Simulation summary

tetragonal LaZn$_{2}$PN$_{4}$ [No. 121] was studied in r²SCAN, where its theoretical density equals 6.20 g/cm^3, its energy above the convex hull of competing phases equals -65 meV/atom and its crystal binding energy relative to isolated atoms equals 4.54 eV per atom.
triclinic C$_{4}$H$_{14}$N$_{2}$O$_{10}$Te$_{2}$V$_{2}$ [No. 2] was studied in r²SCAN+U+rVV10, where its m$_{e}$* (15° from [100]) equals 2.4 mₑ, its electron effective mass in a direction tilted 14 degrees from the perpendicular to the ab plane equals 15 mₑ and its electron effective mass at 24° from [1$\bar{1}$0] equals 16 mₑ.
Within PET-MAD-S 1.6 (machine-learned potential), hexagonal HfPd$_{2}$Zn [No. 194] is found to have a wavenumber of the lowest-lying optical phonon at the Brillouin zone centre (negative if imaginary) of 71.66 1/cm.
Within PBEsol+D3(BJ), cubic Mg$_{6}$PbO$_{8}$ [No. 225] is found to have a CBM effective mass of 0.34 mₑ.
orthorhombic VSeF$_{2}$ [No. 59] was studied in r²SCAN+U+rVV10, where its maximum local moment m$_{max}$ equals 1.52 μB, its magnetization equals 0.00 T and its energy by which FM order is favored over the best competing order equals -6 meV per magnetic atom.
o'-phosphorus pentoxide was studied in r²SCAN+rVV10, where its B$_{0}$ equals 49 GPa. When P2O5 (amorphous) is measured, the bulk modulus is 24.8 GPa (293 K).
Within r²SCAN+rVV10, amorphous Zr60W40 oxide (remark: a learned potential made the glass) is found to have a Cahill minimum lattice thermal conductivity at 300 K of 0.80 W/mK, a glass-limit thermal conductivity from Cahill's formula for T ≫ Θ$_{D}$ of 0.87 W/mK, a longitudinal sound velocity of 4.35 km/s and a transverse sound velocity of 2.32 km/s.
Within r²SCAN + SOC, kesterite Cu2ZnSnSe4 [I-4] (remark: The undoped crystal's own electrons and holes change the coefficient by 10 μV/K or more up to 10¹⁹ per cm³ at 300 K, up to 10²⁰ at 600 K and up to 10²⁰ at 900 K, and the second set's often at heavier doping and lower temperature too. Those values, of which some even have their sign reversed, hang on the gap, and on giving electrons and holes the same relaxation time. r2SCAN usually makes a gap too narrow. HSE06 gives these bands a gap of 0.75 eV) is found to have a thermoelectric power of the undoped crystal at 300 K of -94 μV/K, a thermoelectric power of the undoped crystal at 600 K of -78 μV/K and a thermoelectric power of the undoped crystal at 900 K of -74 μV/K.
orthorhombic Y$_{2}$NiIn$_{2}$Sn$_{4}$ [No. 65] was studied in r²SCAN, where its In-site V$_{zz}$ equals 7.55 ×10²¹ V/m², its EFG asymmetry parameter η at the In site equals 0.26, its unsigned quadrupole coupling constant (QCC) of In equals 141 MHz and its position of the highest-frequency peak in the indium NQR spectrum equals 23.4 MHz.
tetragonal AuGaS$_{2}$ [No. 121] was studied in r²SCAN, where its formation enthalpy equals -0.5 eV per atom.
Within r²SCAN+rVV10, triclinic C$_{20}$H$_{22}$N$_{2}$NiO$_{10}$S$_{2}$ [No. 2] is found to have a N-site V$_{zz}$ of -6.71 ×10²¹ V/m², an EFG asymmetry parameter η at the N site of 0.18, an unsigned quadrupole coupling constant (QCC) of N of 3.32 MHz, a position of the highest-frequency peak in the nitrogen NQR spectrum of 2.64 MHz, a Ni-site V$_{zz}$ of -6.97 ×10²¹ V/m² and an EFG asymmetry parameter η at the Ni site of 0.54.
Within HSE06, orthorhombic Ga$_{3}$P$_{2}$As [No. 21] is found to have a formation enthalpy of -0.5 eV per atom.
Ti5Si3B [P63/mcm] was studied in r²SCAN, where its CIELAB lightness L* equals 77, its a* (CIELAB colour) equals -3, its b* value equals 3 and its CIELAB chroma C* equals 4.
Within r²SCAN+rVV10, orthorhombic Na$_{3}$Ca$_{2}$YbBiSb$_{2}$ [No. 38] is found to have a Ca-site V$_{zz}$ of 1.87 ×10²¹ V/m², an EFG asymmetry parameter η at the Ca site of 0.18, an unsigned quadrupole coupling constant (QCC) of Ca of 1.85 MHz, a position of the highest-frequency peak in the calcium NQR spectrum of 0.394 MHz, a Bi-site V$_{zz}$ of -32.9 ×10²¹ V/m² and an EFG asymmetry parameter η at the Bi site of 0.12.
Within r²SCAN, tetragonal Fe$_{6}$GaGe [No. 123] is found to have a magnetization of 1.81 T and a P(E$_{F}$) of -35 %.
tetragonal AgBiCu$_{2}$F$_{8}$ [No. 97] was studied in r²SCAN and HSE06, where its largest longitudinal component of the piezoelectric stress tensor in any direction equals 0.00 C m⁻², its highest longitudinal piezoelectric charge constant d equals 0.0 pC/N, its magnitude of the hydrostatic piezoelectric strain constant equals 0.0 pC/N, its longitudinal g$_{max}$ equals 0.0 mV m/N, its max. coupling kt² equals 0.0 % and its maximum e$_{31}$,f equals 0.51 C m⁻².